Calculated properties

[HSE06] CuTa2W5 in Pm: unit-cell volume = 127.4 Å³, number of formula units Z = 1
[PBEsol] PbB2O3F2 in P31m: unit-cell volume = 83.92 Å³, number of formula units Z = 1
[HSE06+D3] thulium(III) sulfide (Tm2S3) in Pnma: unit-cell volume = 393.0 Å³, number of formula units Z = 4
[HSE06] Ra4TiSi3O12 in P1: unit-cell volume (Z = 1) = 352.6 Å³
[r²SCAN] Fe2TaAl in I4/mmm: unit-cell volume = 403.8 Å³, number of formula units Z = 8
[r²SCAN+rVV10] BaCaBi in P4/nmm: unit-cell volume = 232.1 Å³, number of atoms in the cell = 6, volume per atom = 38.68 Å³
[PET-OMAD-S (machine-learned potential)] La2InSi2 in C2/m: unit-cell volume = 495.7 Å³, number of atoms in the cell = 20, volume per atom = 24.78 Å³
[MACE-MPA-0+D3(BJ) (machine-learned potential)] LiTlO in P6_3mc: unit-cell volume (6 atoms) = 97.18 Å³
[r²SCAN] BeMoN2 in P63mc: unit-cell volume = 70.32 Å³, number of atoms in the cell = 8, volume per atom = 8.790 Å³
[PBEsol] ordered Nb0.5Ta0.5Mo in Fm-3m: unit-cell volume (16 atoms) = 260.9 Å³
[vdW-DF-cx] KSb in P2_1/c: unit-cell volume (16 atoms) = 602.1 Å³
[LDA] ReGe in P213: unit-cell volume = 114.1 Å³, number of atoms in the cell = 8